First-principles data

KHgScTe3 (#63); r2SCAN; density 5.62 g/cm³; energy above competing phases 43 meV/atom; cohesive energy 3.04 eV/atom
NaPt3Cd4 (#123); r2SCAN; density 12.36 g/cm³; cohesive energy 3.12 eV/atom; states at Fermi level 0.28 per eV per atom
Gd2ReRu3 (#194); r2SCAN; density 12.34 g/cm³; energy above competing phases -9 meV/atom; cohesive energy 5.98 eV/atom; states at Fermi level 0.79 per eV per atom
MgZr2Tl (#225); r2SCAN; density 7.72 g/cm³; cohesive energy 3.79 eV/atom; states at Fermi level 0.92 per eV per atom
(C4H4N2)(C2Br4) (P-1); r2SCAN+rVV10; density 2.76 g/cm³; energy above competing phases 387 meV/atom; cohesive energy 4.29 eV/atom
CaLa3AlSi5 (#38); r2SCAN; density 4.48 g/cm³; energy above competing phases 15 meV/atom; cohesive energy 4.80 eV/atom; states at Fermi level 0.45 per eV per atom
ScNbOs2 (#225); r2SCAN; density 13.36 g/cm³; cohesive energy 7.19 eV/atom; states at Fermi level 0.12 per eV per atom
ScGa2 (#191); r2SCAN; density 5.84 g/cm³; energy above competing phases 12 meV/atom; cohesive energy 3.85 eV/atom; states at Fermi level 0.37 per eV per atom
Ac2NiCoO6 (#12); r2SCAN+U; density 9.26 g/cm³; energy above competing phases -11 meV/atom
Cs2PbSnBr6 (#225); r2SCAN+rVV10; density 4.49 g/cm³; energy above competing phases 22 meV/atom; cohesive energy 3.10 eV/atom
SrTl3 (#225); PBEsol; density 9.90 g/cm³; states at Fermi level 0.41 per eV per atom
CsSn2Br5 (#46); r2SCAN+rVV10; density 4.71 g/cm³; energy above competing phases -21 meV/atom; cohesive energy 3.07 eV/atom
ordered Cd1.5Mg0.5GeO3 (#99); rVV10; density 5.496 g/cm³; mean distance to the nearest neighbour 2.188 Å; lattice constant a 4.113 Å; lattice constant c 10.77 Å; mean distance from the Ge site to its 4 nearest neighbours 2.236 Å
Ra2SrBr6 (#189); r2SCAN+rVV10; density 5.64 g/cm³; energy above competing phases -4 meV/atom; cohesive energy 4.06 eV/atom
TaON (#198); r2SCAN; density 10.64 g/cm³; energy above competing phases 301 meV/atom; cohesive energy 7.07 eV/atom
Li12Zn3Al3Sn2 (#160); r2SCAN; density 3.12 g/cm³; energy above competing phases 19 meV/atom; cohesive energy 2.33 eV/atom; states at Fermi level 0.20 per eV per atom
Hf2ZnB2 (#65); r2SCAN; density 11.34 g/cm³; energy above competing phases -8 meV/atom; cohesive energy 6.06 eV/atom; states at Fermi level 0.19 per eV per atom
Sr3CaPd (#221); r2SCAN; density 3.09 g/cm³; cohesive energy 2.58 eV/atom; states at Fermi level 0.645 per eV per atom
Cu3O4 (#14); r2SCAN; density 5.96 g/cm³; energy above competing phases -4 meV/atom; cohesive energy 3.96 eV/atom; states at Fermi level 0.35 per eV per atom
Na6CuPd2O6 (#71); r2SCAN; density 4.25 g/cm³; energy above competing phases 9 meV/atom; cohesive energy 3.60 eV/atom
CuIn8Sn (#123); r2SCAN; density 7.40 g/cm³; cohesive energy 2.59 eV/atom; states at Fermi level 0.39 per eV per atom
Mg2MnCu3 (R-3m); r2SCAN; density 5.42 g/cm³; cohesive energy 3.11 eV/atom; states at Fermi level 0.51 per eV per atom
AgAl5S8 (#5); r2SCAN+rVV10; density 2.81 g/cm³; energy above competing phases 29 meV/atom; cohesive energy 4.45 eV/atom [experiment: Ag0.5Al2.5S4 (alloy, spinel, Fd-3m): density 3.26 g/cm³ (X-ray density)]
Rb3Pt2Au5 (Cmmm); r2SCAN; density 10.30 g/cm³; cohesive energy 3.33 eV/atom; states at Fermi level 0.31 per eV per atom